We ran r2SCAN + spin-orbit coupling on hole carriers in low-pressure Mg3BN3 and found that its highest power factor over relaxation time (300 K) is 15 ×10¹⁰ W/(m K² s), its highest power factor over relaxation time (600 K) is 32 ×10¹⁰ W/(m K² s) and its highest power factor over relaxation time (900 K) is 47 ×10¹⁰ W/(m K² s).

We ran HSE06 + spin-orbit coupling on holes in Cs2PtC2 in P-3m1 and found that its highest power factor over relaxation time (300 K) is 56 ×10¹⁰ W/(m K² s), its highest power factor over relaxation time (600 K) is 79 ×10¹⁰ W/(m K² s) and its highest power factor over relaxation time (900 K) is 97 ×10¹⁰ W/(m K² s).

We ran r2SCAN + spin-orbit coupling on electrons in Ge2TeSe in R-3m (remark: The undoped crystal's own electrons and holes change the coefficient by 10 μV/K or more up to 10¹⁸ per cm³ at 300 K, up to 10¹⁹ at 600 K and up to 10²⁰ at 900 K, and the second set's often at heavier doping and lower temperature too. Those values, of which some even have their sign reversed, hang on the gap, and on giving electrons and holes the same relaxation time. r2SCAN usually makes a gap too narrow. HSE06 gives these bands a gap of 0.44 eV) and found that its highest power factor over relaxation time (300 K) is 120 ×10¹⁰ W/(m K² s), its highest power factor over relaxation time (600 K) is 360 ×10¹⁰ W/(m K² s) and its highest power factor over relaxation time (900 K) is 570 ×10¹⁰ W/(m K² s).

We ran HSE06 + spin-orbit coupling on holes in Ca4GeS5 in I4 and found that its highest power factor over relaxation time (300 K) is 21 ×10¹⁰ W/(m K² s), its highest power factor over relaxation time (600 K) is 31 ×10¹⁰ W/(m K² s) and its highest power factor over relaxation time (900 K) is 34 ×10¹⁰ W/(m K² s).

We ran r2SCAN + spin-orbit coupling on hole carriers in tetragonal Ga3Fe in P4_2/mnm, no. 136 (remark: The undoped crystal's own electrons and holes change the coefficient by 10 μV/K or more up to 10¹⁹ per cm³ at 600 K and up to 10²⁰ at 900 K, and the second set's often at heavier doping and lower temperature too. Those values, of which some even have their sign reversed, hang on the gap, and on giving electrons and holes the same relaxation time. HSE06 gives these bands a gap of 0.94 eV) and found that its highest power factor over relaxation time (300 K) is 13 ×10¹⁰ W/(m K² s), its highest power factor over relaxation time (600 K) is 22 ×10¹⁰ W/(m K² s) and its highest power factor over relaxation time (900 K) is 24 ×10¹⁰ W/(m K² s).

We ran HSE06 + spin-orbit coupling on free carriers (electrons) in tetragonal Hf2Y2O5Se2 in I4/mmm, no. 139 and found that its highest power factor over relaxation time (300 K) is 6.9 ×10¹⁰ W/(m K² s), its highest power factor over relaxation time (600 K) is 20 ×10¹⁰ W/(m K² s) and its highest power factor over relaxation time (900 K) is 34 ×10¹⁰ W/(m K² s).

We ran r2SCAN + spin-orbit coupling on hole carriers in monoclinic Pt2CuS4 in P2/m, no. 10 (remark: The undoped crystal's own electrons and holes change the coefficient by 10 μV/K or more up to 10¹⁹ per cm³ at 600 K and up to 10²⁰ at 900 K, and the second set's often at heavier doping and lower temperature too. Those values, of which some even have their sign reversed, hang on the gap, and on giving electrons and holes the same relaxation time. r2SCAN usually makes a gap too narrow. HSE06 gives these bands a gap of 0.98 eV) and found that its highest power factor over relaxation time (with a coefficient of at least 100 microvolt per K, 300 K) is 27 ×10¹⁰ W/(m K² s).

When free carriers (electrons) in zinc-blende BAs is calculated with HSE06 + spin-orbit coupling, the highest power factor over relaxation time (300 K) is 18 ×10¹⁰ W/(m K² s), the highest power factor over relaxation time (600 K) is 48 ×10¹⁰ W/(m K² s) and the highest power factor over relaxation time (900 K) is 96 ×10¹⁰ W/(m K² s).

We ran r2SCAN + spin-orbit coupling on free carriers (electrons) in triclinic LiCsN2H4S2O6 in P-1, no. 2 and found that its highest power factor over relaxation time (300 K) is 3.0 ×10¹⁰ W/(m K² s), its highest power factor over relaxation time (600 K) is 8.4 ×10¹⁰ W/(m K² s) and its highest power factor over relaxation time (900 K) is 15 ×10¹⁰ W/(m K² s).

We ran r2SCAN + spin-orbit coupling on free carriers (electrons) in monoclinic InMg2CuSe4 in Cm, no. 8 (remark: The undoped crystal's own electrons and holes change the coefficient by 10 μV/K or more up to 10¹⁸ per cm³ at 600 K and up to 10¹⁹ at 900 K, and the second set's often at heavier doping and lower temperature too. Those values hang on the gap, and on giving electrons and holes the same relaxation time. r2SCAN usually makes a gap too narrow. HSE06 gives these bands a gap of 1.02 eV) and found that its highest power factor over relaxation time (with a coefficient of at least 100 microvolt per K, 900 K) is 7.6 ×10¹⁰ W/(m K² s).

When free carriers (electrons) in tetragonal AlPSe4 in P-42c, no. 112 is calculated with r2SCAN + spin-orbit coupling, the highest power factor over relaxation time (300 K) is 3.7 ×10¹⁰ W/(m K² s), the highest power factor over relaxation time (600 K) is 8.9 ×10¹⁰ W/(m K² s) and the highest power factor over relaxation time (900 K) is 12 ×10¹⁰ W/(m K² s).